With r2SCAN+rVV10, we obtain for melt-quenched amorphous ZnO-Ga$_{2}$O$_{3}$ (molar ratio 88.3:11.7) (remark: a learned potential made the glass) a volumetric mass density of 5.33 g/cc. With r2SCAN+rVV10, we obtain for melt-quenched amorphous S$_{76}$As$_{24}$ (remark: a learned potential made the glass) a mass per unit volume of 2.664 g/cc, an E-modulus of 12.625 GPa, a mean coordination of 2.233, a bond length averaged over all bonds of 2.201 Å and an E$_{form}$ of 0.002 eV atom⁻¹. Calculations on MnInAsO5 in P4/nmm with r2SCAN+U+rVV10 yield a crystal density of 5.13 g/cc and a formation energy ΔE$_{cp}$ relative to the most competing phases of 115 meV per atom. With r2SCAN, we obtain for BeHgTe2 in I-42d, No. 122 a crystal density of 6.85 g/cc, a formation energy ΔE$_{cp}$ relative to the most competing phases of 19 meV per atom and a cohesion energy of 2.51 eV atom⁻¹. With r2SCAN, we obtain for monoclinic Fe$_{3}$Co in #11 a crystal density of 8.18 g/cc. With r2SCAN+rVV10, we obtain for melt-quenched amorphous La$_{2}$O$_{3}$-ZrO$_{2}$-TeO$_{2}$ (molar ratio 19:8.3:72.6) (remark: a learned potential made the glass) a mass per unit volume of 5.626 g/cc, an E-modulus of 49.8 GPa, a cation coordination number (mean) of 5.20, a bond length averaged over all bonds of 2.230 Å and an E$_{form}$ of -2.12 eV atom⁻¹. Calculations on orthorhombic SrInAlO$_{4}$ in #62 with r2SCAN yield a crystal density of 5.52 g/cc, a formation energy ΔE$_{cp}$ relative to the most competing phases of 85 meV per atom and a cohesion energy of 5.43 eV atom⁻¹. With r2SCAN+D4, we obtain for PuBr2Cl2 in Cmmm a crystal density of 4.90 g/cc and a formation energy ΔE$_{cp}$ relative to the most competing phases of 53 meV per atom. Calculations on cubic Ti$_{6}$PdGe in #200 with r2SCAN yield a crystal density of 6.05 g/cc, a formation energy ΔE$_{cp}$ relative to the most competing phases of 21 meV per atom, a cohesion energy of 4.91 eV atom⁻¹ and a N(E$_{F}$) of 1.07 per eV per atom. Calculations on melt-quenched amorphous SiO$_{2}$-B$_{2}$O$_{3}$-GeO$_{2}$ (molar ratio 60.7:19:20.2) with r2SCAN+rVV10 (remark: a learned potential made the glass) yield a mass per unit volume of 2.359 g/cc, an E-modulus of 41.890 GPa, a cation coordination number (mean) of 3.679, a bond length averaged over all bonds of 1.578 Å and an E$_{form}$ of -2.604 eV atom⁻¹. Calculations on orthorhombic Ca$_{4}$Bi$_{6}$O$_{13}$ in #38 with r2SCAN+rVV10 yield a crystal density of 7.33 g/cc, a formation energy ΔE$_{cp}$ relative to the most competing phases of -3 meV per atom and a cohesion energy of 4.70 eV atom⁻¹. Calculations on tetragonal AlTiS$_{3}$ in #141 with r2SCAN+rVV10 yield a crystal density of 3.00 g/cc, a formation energy ΔE$_{cp}$ relative to the most competing phases of 63 meV per atom, a cohesion energy of 4.98 eV atom⁻¹ and a N(E$_{F}$) of 0.26 per eV per atom.